davemaoite (CaSiO₃) [No. 221] was studied in DFT (PBEsol), where its unit cell volume equals 45.68 Å³ and its number of formula units Z equals 1. Within r2SCAN meta-GGA, Co2SiO4 [Pnma] is found to have a volume of the conventional unit cell of 292.3 Å³ and a number of formula units Z of 4. RbInW₂O₈ [No. 15] was studied in r2SCAN meta-GGA, where its cell volume (48 atoms) equals 672.5 Å³. Within MACE-MPA-0 (machine-learned potential), WFeCo3Cu3 [P-4m2] is found to have a cell volume (Z = 1) of 94.58 Å³ and a volume per atom of 11.82 Å³. Within r2SCAN+U, CuScO(AsO₄) [No. 62] is found to have a volume of the unit cell of 397.1 Å³ and a number of atoms in the cell of 32. Ir₂FeAl [No. 225] was studied in r2SCAN meta-GGA, where its unit cell volume equals 216.5 Å³ and its number of atoms in the cell equals 16. Within DFT (PBEsol), MgTi₂CSn [No. 123] is found to have a unit cell volume of 76.70 Å³, a number of formula units Z of 1 and a volume per atom of 15.34 Å³. Within DFT (PBEsol), rutile VO₂ [No. 136] is found to have a cell volume of 57.84 Å³ and a number of atoms in the cell of 6. ScSiO [No. 166] was studied in TM, where its volume of the unit cell (hexagonal axes, 18 atoms) equals 262.0 Å³. Within DFT (PBE), CoIn₃ [No. 136] is found to have a volume of the conventional unit cell (16 atoms) of 337.3 Å³. Within r2SCAN+rVV10, CsAgLaBrCl₄ [No. 46] is found to have a conventional cell volume (32 atoms) of 914.2 Å³ and a volume per atom of 28.57 Å³. BS [No. 160] was studied in r2SCAN+rVV10, where its unit-cell volume (hexagonal axes, 12 atoms) equals 164.4 Å³.